ZrGeO4 (space group F222); rigid-ion Morse (force field) (remark: doubtful: it relaxed to a cell whose proportions differ from the given one's by over 8%); volume of the conventional unit cell: 295.7 Å³; number of atoms in the cell: 24
β-Sn; PBEsol; volume of the unit cell: 107.6 Å³; number of atoms in the cell: 4; volume per atom: 26.90 Å³
trigonal CsGaAsH (space group P3m1); PET-OMAD-S (machine-learned potential); unit cell volume: 96.02 Å³; number of formula units Z: 1; volume per atom: 24.01 Å³
orthorhombic intermetallic NbHg (space group Pmma); r²SCAN; unit cell volume (4 atoms): 76.16 Å³; volume per atom: 19.04 Å³
cubic FrKScAgCl6 (space group F-43m); PBEsol; cell volume V (40 atoms): 1088 Å³; volume per atom: 27.21 Å³
calcite-type GaBO3; r2SCAN+rVV10; volume of the unit cell (hexagonal axes): 255.9 Å³; number of atoms in the cell: 30
tetragonal copper mercury gallium selenide CuHg2GaSe4 (space group I-42m); r2SCAN+rVV10; volume of the conventional unit cell: 400.6 Å³; number of atoms in the cell: 16
tetragonal calcium palladium silicide CaPd2Si2 (space group I4/mmm); PET-OMAD-S (machine-learned potential); unit cell volume (Z = 2): 170.1 Å³